DFT results

Q: What does r2SCAN give for Y6IrSn2 (space group P-62m)?
A: The occupation n_5p per Sn atom is 3.3 and the barycentre of the filled part of the Sn 5p band referenced to the Fermi energy is -2.05 eV.

Q: What does r2SCAN give for tetragonal Tm$_{2}$Cu$_{2}$In (space group P4/mbm, no. 127)?
A: The occupation n_5p per In atom is 2.6 and the barycentre of the filled part of the In 5p band referenced to the Fermi energy is -2.30 eV.

Task: estimate the r2SCAN+rVV10 result for SnSbS2Br (space group P21/m).
Answer: occupation n_3p per S atom 4.6, barycentre of the filled part of the S 3p band referenced to the valence band edge E$_{v}$ -2.83 eV, occupation n_4p per Br atom 5.4 and barycentre of the filled part of the Br 4p band referenced to the valence band edge E$_{v}$ -2.41 eV

Task: estimate the r2SCAN+rVV10 result for orthorhombic Sb$_{5}$Se (space group Imm2, no. 44).
Answer: occupation n_5s per Sb atom 1.8, barycentre of the filled part of the Sb 5s band referenced to the Fermi energy -9.44 eV, occupation n_5p per Sb atom 3.1, barycentre of the filled part of the Sb 5p band referenced to the Fermi energy -3.56 eV, occupation n_4p per Se atom 4.4 and barycentre of the filled part of the Se 4p band referenced to the Fermi energy -3.70 eV

Task: estimate the r2SCAN result for Hf5ZrAl3 (space group P63/mcm).
Answer: occupation n_5d per Hf atom 3.1, barycentre of the filled part of the Hf 5d band referenced to the Fermi energy -1.64 eV, occupation n_4d per Zr atom 3.1, barycentre of the filled part of the Zr 4d band referenced to the Fermi energy -1.47 eV, occupation n_3p per Al atom 2.4 and barycentre of the filled part of the Al 3p band referenced to the Fermi energy -2.32 eV

Q: What does r2SCAN give for rossite CaV$_{2}$O$_{6}$·4H$_{2}$O?
A: The occupation n_3d per V atom is 2.9, the barycentre of the filled part of the V 3d band referenced to the valence band edge E$_{v}$ is -2.94 eV, the occupation n_2p per O atom is 4.9, the barycentre of the filled part of the O 2p band referenced to the valence band edge E$_{v}$ is -2.51 eV, the occupation n_1s per H atom is 0.4 and the barycentre of the filled part of the H 1s band referenced to the valence band edge E$_{v}$ is -6.47 eV.

Q: What does r2SCAN give for LaPdCrO6 (space group P-31c)?
A: The occupation n_5d per La atom is 1.0, the barycentre of the filled part of the La 5d band referenced to the valence band edge E$_{v}$ is -3.67 eV, the occupation n_4f per La atom is 0.2, the barycentre of the filled part of the La 4f band referenced to the valence band edge E$_{v}$ is -2.50 eV, the occupation n_4d per Pd atom is 7.8 and the barycentre of the filled part of the Pd 4d band referenced to the valence band edge E$_{v}$ is -4.21 eV.

Q: What does r2SCAN give for LaYPd5Si2 (space group P4/mmm)?
A: The occupation n_5d per La atom is 2.2, the barycentre of the filled part of the La 5d band referenced to the Fermi energy is -3.17 eV, the occupation n_4f per La atom is 0.2, the barycentre of the filled part of the La 4f band referenced to the Fermi energy is -2.91 eV, the occupation n_4d per Y atom is 1.9 and the barycentre of the filled part of the Y 4d band referenced to the Fermi energy is -2.83 eV.

Task: estimate the r2SCAN+rVV10 result for orthorhombic ZrSnSe$_{4}$ (space group Cmc2$_{1}$, no. 36).
Answer: occupation n_4d per Zr atom 2.8, occupation n_5s per Sn atom 1.5, barycentre of the filled part of the Sn 5s band referenced to the valence band edge E$_{v}$ -6.87 eV, occupation n_5p per Sn atom 2.0, occupation n_4p per Se atom 4.4 and barycentre of the filled part of the Se 4p band referenced to the valence band edge E$_{v}$ -3.23 eV

Q: What does r2SCAN+rVV10 give for monoclinic RbHgAsSe$_{3}$ (space group P2$_{1}$/m, no. 11)?
A: The occupation n_4p per Rb atom is 6.0, the barycentre of the filled part of the Rb 4p band referenced to the valence band edge E$_{v}$ is -10.86 eV, the occupation n_5d per Hg atom is 10, the barycentre of the filled part of the Hg 5d band referenced to the valence band edge E$_{v}$ is -6.49 eV, the occupation n_4s per As atom is 1.9 and the barycentre of the filled part of the As 4s band referenced to the valence band edge E$_{v}$ is -9.99 eV.

Task: estimate the r2SCAN result for LiNd2OsO6 (space group P21/c).
Answer: occupation n_5d per Nd atom 1.2, barycentre of the filled part of the Nd 5d band referenced to the valence band edge E$_{v}$ -4.09 eV, occupation n_5d per Os atom 5.3, barycentre of the filled part of the Os 5d band referenced to the valence band edge E$_{v}$ -4.51 eV, occupation n_2p per O atom 4.9 and barycentre of the filled part of the O 2p band referenced to the valence band edge E$_{v}$ -3.55 eV

Task: estimate the r2SCAN result for monoclinic Ti$_{4}$CuSi$_{4}$ (space group C2/m, no. 12).
Answer: occupation n_3d per Ti atom 3.1, barycentre of the filled part of the Ti 3d band referenced to the Fermi energy -1.77 eV, occupation n_3d per Cu atom 9.6, barycentre of the filled part of the Cu 3d band referenced to the Fermi energy -4.11 eV, occupation n_3p per Si atom 3.1 and barycentre of the filled part of the Si 3p band referenced to the Fermi energy -3.84 eV

Task: estimate the r2SCAN+rVV10 result for monoclinic Ta$_{2}$VTe$_{6}$ (space group C2/m, no. 12).
Answer: occupation n_5d per Ta atom 4.0, barycentre of the filled part of the Ta 5d band referenced to the Fermi energy -2.84 eV, occupation n_3d per V atom 3.9, barycentre of the filled part of the V 3d band referenced to the Fermi energy -1.39 eV, occupation n_5s per Te atom 1.8 and barycentre of the filled part of the Te 5s band referenced to the Fermi energy -11.31 eV

Task: estimate the r2SCAN result for Zr2Mo4Ga3C3 (space group C2/c).
Answer: occupation n_4p per Ga atom 2.3, barycentre of the filled part of the Ga 4p band referenced to the Fermi energy -3.57 eV, occupation n_2p per C atom 3.1 and barycentre of the filled part of the C 2p band referenced to the Fermi energy -5.01 eV

Task: estimate the r2SCAN+U+rVV10 result for trigonal (NH$_{4}$)$_{2}$CrF$_{6}$ (space group P$\bar{3}$m1, no. 164).
Answer: occupation n_2p per F atom 5.6 and barycentre of the filled part of the F 2p band referenced to the valence band edge E$_{v}$ -2.92 eV

Task: estimate the r2SCAN+rVV10 result for orthorhombic Cs$_{2}$Na$_{2}$ZrTe$_{4}$ (space group C222, no. 21).
Answer: occupation n_5p per Cs atom 6.0, barycentre of the filled part of the Cs 5p band referenced to the valence band edge E$_{v}$ -8.59 eV, occupation n_4d per Zr atom 2.9, occupation n_5s per Te atom 1.8, barycentre of the filled part of the Te 5s band referenced to the valence band edge E$_{v}$ -9.93 eV and occupation n_5p per Te atom 4.9